- In2Al4AsPSb4 (Cm): vdW-DF2 calculated band gap 0.00 eV
- orthorhombic CdMgSe6Zn4 (Pmm2, No. 25): PBEsol lowest optical phonon at the zone centre (negative if imaginary) 35.17 cm⁻¹
- PbTi0.25Ge0.75O3/La0.5Bi0.5AlO3 grown on La0.5Bi0.5AlO3(001): a dielectric-dependent hybrid + spin-orbit coupling hole barrier from the first layer into the second 0.714 eV, calculated first layer's gap 2.724 eV, calculated second layer's gap 4.173 eV
- CsBiSeS (Cm): PET-OMAD-S (machine-learned potential) volume 31.4 Å³/atom
- alpha-CsSb: HSE06 calculated band gap 1.09 eV; vs experimental value: band gap = 0.8 eV
- rhombohedral C3In2N6 (R-3c, No. 167), In vacancy defect (Vac_In): r²SCAN with HSE06 band edges unpaired electrons (charge -2) 1, unpaired electrons (charge -3) 0.00
- tetragonal GaV2Zn (P4/mmm, No. 123): r²SCAN permittivity at 633 nm (ε1) 13, permittivity at 633 nm (ε2) 24
- tetragonal O4Os (I-42m, No. 121), pressurized to 8 GPa: HSE06+BSE energy of the lowest bright exciton 3.418 eV
- LiSc2RuO6 (C2/m): PBEsol+DMFT largest lasting moment of a d shell in the paramagnet 2.350 μB, largest instantaneous moment of a d shell 2.665 μB
- cubic In3La (Pm-3m, No. 221): r²SCAN vibrational free energy (50 K) 15 meV/atom, vibrational free energy (100 K) 7 meV/atom, vibrational free energy (200 K) -25 meV/atom, vibrational free energy (298 K) -68 meV/atom, vibrational free energy (600 K) -247 meV/atom, vibrational free energy (1000 K) -544 meV/atom
- HfCoZn (Cmcm): r²SCAN formation energy -0.31 eV/atom
- hexagonal GeN2Ti3 (P63/mmc, No. 194), neutral Ti vacancy defect (Vac_Ti) (6-fold site), 48-atom simulation cell, with respect to the elemental phases: HSE06 (remark: doubtful: it includes the strain energy of another functional's geometry) formation energy 3.54 eV
- orthorhombic FeGe2MnSc2 (Ibam, No. 72): r²SCAN quadrupole coupling size (Ge) 9.59 MHz, highest NQR line (Ge) 1.59 MHz
- CaYAgS3 (C2/m): r²SCAN (remark: has imaginary modes; without LO-TO splitting) highest zone-center phonon frequency 323 cm-1
- monoclinic Ir3Ni7Si4 (C2/m, No. 12): r²SCAN calculated band gap 0.00 eV
- rhombohedral MgS8Ti3Zr (R-3m, No. 166): r²SCAN volume 20.3 Å³/atom
- orthorhombic BiIn4P2Sb (Pmm2, No. 25), uniaxial strain ε = -1.5% along [100]: r²SCAN energy relative to the unstrained cell 1.597 meV/atom, uniaxial stress, positive in tension -1.093 GPa
- cubic BaZrO3(110)/orthorhombic LaLuO3(001): r²SCAN+rVV10 work of separation 2.99 J/m², shortest distance across 2.11 Å, interface dipole 0.576 eV
- monoclinic N2SeTe2Y4 (C2/m, No. 12), p-type carriers: r²SCAN + spin-orbit coupling (remark: The undoped crystal's own electrons and holes change the coefficient by 10 μV/K or more up to 10¹⁸ per cm³ at 600 K and up to 10¹⁹ at 900 K, and the second set's often at heavier doping and lower temperature too. Those values hang on the gap, and on giving electrons and holes the same relaxation time. r2SCAN usually makes a gap too narrow. HSE06 gives these bands a gap of 1.05 eV) highest power factor over relaxation time (300 K) 11 ×10¹⁰ W/(m K² s), highest power factor over relaxation time (600 K) 25 ×10¹⁰ W/(m K² s), highest power factor over relaxation time (900 K) 36 ×10¹⁰ W/(m K² s)
- Ti(0001)–Sc2O3(110) (bixbyite structure) interface: r²SCAN+rVV10 with HSE06 band edges electron barrier 1.10 eV
- tetragonal AlIn2P3 (I-4m2, No. 119): r²SCAN powder d 35.3 pm/V, largest d with pump and harmonic polarised alike 48.2 pm/V, Miller ratio 0.076 pm/V
- Cs3Sn2Br7 (I4/mmm): r²SCAN+rVV10 mean electron effective mass 0.26 m_e
- trigonal Ba3LaO9Pu2 (P3m1, No. 156): r²SCAN+U field gradient Vzz (La) 0.28 ×10²¹ V/m², field gradient's asymmetry (La) 0.00, quadrupole coupling size (La) 1.41 MHz, highest NQR line (La) 0.301 MHz
- orthorhombic Ag2KSe4Ta (Ama2, No. 40): HSE06 electronic permittivity 4.79, refractive index 2.19, birefringence 0.109, reflectance below the gap 0.139, electronic polarisability 31.1 Å³ per formula unit
- triclinic C9H14O3 (P-1, No. 2): r²SCAN+rVV10 electron density of states mass 5.8 m_e, effective density of conduction states at 300 K 3.5e+20 per cm³, distance to the next conduction band 0.08 eV, hole mass 19 m_e, hole density of states mass 11 m_e, effective density of valence states at 300 K 8.9e+20 per cm³
- non-crystalline B31Fe61Zr8: r²SCAN (remark: a learned potential made the glass; this method failed its lab check) vibrational thermal conductivity at 300 K 0.79 W/(m K)
- monoclinic Mg5Sr2Zn4 (C2/m, No. 12): r²SCAN nearest neighbours (Zn–Zn) 2.42 Å, nearest neighbours (Mg–Zn) 2.71 Å, nearest neighbours (Sr–Zn) 3.28 Å
- triclinic Ba3Ca8Sr3 (P-1, No. 2), neutral Ca vacancy defect (Vac_Ca) (next to 4 Ba, 6 Ca and 2 Sr), cell size N_atoms = 28: r²SCAN+rVV10 density of states within about 0.4 eV of the Fermi level 1.273 states/eV per atom
- wolframite-type MgMoO4 (P2/c, No. 13), Mg self-interstitial (Mg_i): r²SCAN with HSE06 band edges (remark: further charges may be stable) zero phonon line (hole capture at charge +1) 2.78 eV, relaxation energy (hole capture at charge +1) 0.88 eV, mean phonon energy (hole capture at charge +1) 75 meV, lower bound on the Huang Rhys factor (hole capture at charge +1) 11.7, classical barrier to nonradiative capture (hole capture at charge +1) 1.03 eV, emission peak if radiative (hole capture at charge +1) 1.90 eV
- tetragonal HfO4Sn2 (P42/mbc, No. 135): r²SCAN volume 17.2 Å³/atom
- karrooite (MgO5Ti2): r²SCAN0 calculated least direct gap 5.70 eV; vs experimental value: band gap = 3.6 eV (298 K)
- Th3P4-type Sb4Th3: r²SCAN + spin-orbit coupling (remark: The undoped crystal's own electrons and holes change the coefficient by 10 μV/K or more up to 10¹⁹ per cm³ at 300 K, up to 10²⁰ at 600 K and up to 10²⁰ at 900 K, and the second set's often at heavier doping and lower temperature too. Those values hang on the gap, and on giving electrons and holes the same relaxation time. r2SCAN usually makes a gap too narrow. HSE06 gives these bands a gap of 0.07 eV) undoped Seebeck coefficient (300 K) 7 μV/K, undoped Seebeck coefficient (600 K) 4 μV/K, undoped Seebeck coefficient (900 K) 4 μV/K